Calculated properties

According to r2SCAN shifted to the HSE06 gap, double perovskite Ca₃ReO₆ has a computed onset above band gap of 0.05 eV, an onset of direct absorption at 10 per μm of 1.44 eV, a direct absorption at 589 nm of 17 per μm and an efficiency of an ideal solar cell 0.5 μm thick by direct absorption of 24.5 %.

According to r²SCAN, Ba₆Re₂ON₆ (R3̄, No. 148) (300 K) has a frequency below which heat is carried (50%) of 35 cm-1 and a frequency below which heat is carried (90%) of 82 cm-1.

At the r2SCAN+rVV10 level, Cd₄TeSeS₂ (I4̄2m, No. 121) shows a bulk modulus of 55 GPa.

According to r2SCAN with spin–orbit coupling, Fe5Rh (P4/mmm) has a spin magnetisation of 2.35 T.

According to LAK, Ru4AlGe3 (Im-3m) has a formation energy of -0.37 eV/atom.

At the HSE level, Ti₃AuN (Pm3̄m, No. 221) (remark: doubtful: the cells may be in different spin or electronic states, so their differences needn't come from the stated change) shows a lowest optical phonon at the zone centre (negative if imaginary) of 135.3 cm⁻¹.

At the r²SCAN level, Pu₂MnSi₂ (C2/m, No. 12) shows a site moments (Mn) of -3.62 μB.

At the HSE level, ZnGa₂P₄H₄ (I4̄, No. 82) shows a volume of 16.6 Å³/atom.

At the r2SCAN shifted to the HSE06 gap level, Pb₂Mg(BO₃)₂ (C2/m, No. 12) shows a refractive index at 589 nm (nearly perpendicular to the ab plane) of 2.09, a refractive index at 589 nm (along b) of 2.20 and a refractive index at 589 nm (at 9° from a) of 2.25.

According to r2SCAN+U shifted to the HSE06 gap, MgGaCrO₄ (P4₁22, No. 91) has an onset of direct absorption at 1 per μm of 5.02 eV, a computed onset above band gap of 0.24 eV, an onset of direct absorption at 10 per μm of 6.03 eV, a direct absorption at 589 nm of 0.00 per μm and an efficiency of an ideal solar cell 0.5 μm thick by direct absorption of 0.0 %.

According to r²SCAN, Ru2GaB2 (I4/mmm) has an elastic constant (C11) of 464 GPa, an elastic constant (C12) of 103 GPa, an elastic constant (C13) of 182 GPa, an elastic constant (C33) of 441 GPa, an elastic constant (C44) of 136 GPa and an elastic constant (C66) of 115 GPa.

At the GGA-PBEsol level, PdSiSe (Pca2₁, No. 29) (using the PdSiS cell parameters) shows a bulk modulus of 190 GPa.

At the r2SCAN with spin–orbit coupling level, electrons in K2NiF4-type Rb2MgF4 (I4/mmm) shows a Seebeck coefficient at 900 K (doping 1e+18 per cm³) of -551 μV/K, a Seebeck coefficient at 900 K (doping 1e+19 per cm³) of -354 μV/K and a Seebeck coefficient at 900 K (doping 1e+20 per cm³) of -170 μV/K.

According to r²SCAN, NiCuAu2 (Cmmm) has a quadrupole coupling size (Cu) of 5.13 MHz and a highest NQR line (Cu) of 2.69 MHz.

According to r²SCAN, the (001) surface of Fe4Al3Ge (P4/mmm) (ending in half a plane of Ge over Fe) has a moment within spheres of topmost atoms (Fe) of 2.66 μB.

At the r2SCAN with spin–orbit coupling level, Sc4FeIr3 (I4/mmm) shows an orbital moments (spins along [110], Fe) of 0.055 μB.